Calculated properties

CaCuS3Y [No. 62] by r2SCAN => CBM effective mass 0.71 m₀
AgZnCrF6 [P-31c] by r2SCAN+U => CBM effective mass 0.65 m₀
CaMoN2O [No. 1] by r2SCAN => CBM effective mass 1.10 m₀
MnHClF2 [P21/m] by r2SCAN+U+rVV10 => CBM effective mass 0.51 m₀
Cs2KRbMg2Cd2Sb4 [Fmm2], +2.4% uniaxial strain along [100] by LAK => CBM effective mass 0.19 m₀
Al2NP [No. 26] by mBJ => CBM effective mass 0.30 m₀
AlFeS7Tb3 [No. 173] by r2SCAN => CBM effective mass 5.40 m₀
Cl6Fr2ScTl [No. 225] by r2SCAN+rVV10 => CBM effective mass 6.70 m₀
PbHfO3 [Pbam] by r2SCAN => CBM effective mass 0.37 m₀
CsF7Sb2 [No. 15] by r2SCAN => CBM effective mass 1.70 m₀
Cu2O5Se2Sr3Y2 [No. 139] by PBEsol => CBM effective mass 0.23 m₀
AuRbSe2Zn [No. 67] by r2SCAN+rVV10 => CBM effective mass 0.37 m₀
FeNa2O4Tl [No. 10] by r2SCAN+U => CBM effective mass 0.38 m₀
KCaPO4 [Pnma] by r2SCAN => CBM effective mass 0.60 m₀
Be2S2Se3Zn3 [No. 160] by r2SCAN => CBM effective mass 0.22 m₀
Cl6HfTl2 [No. 225] by r2SCAN+rVV10 => CBM effective mass 2.10 m₀
Li3MoO8P2 [No. 12] by r2SCAN+U => CBM effective mass 7.70 m₀
As2CeLiZn [No. 156] by r2SCAN => CBM effective mass 0.67 m₀
Mg2O7Ta2 [No. 12] by r2SCAN => CBM effective mass 1.81 m₀
Cs4SnBr6 [R-3c] by r2SCAN+rVV10 => CBM effective mass 1.40 m₀
KBr4 [P-1] by r2SCAN+rVV10 => CBM effective mass 0.79 m₀
Al(OH)2Br·2H2O [No. 15] by r2SCAN+rVV10 => CBM effective mass 0.44 m₀
C6H9N7O3 [No. 2] by r2SCAN+rVV10 => CBM effective mass 11.00 m₀
Ag3KNa2P2 [No. 166] by r2SCAN => CBM effective mass 0.31 m₀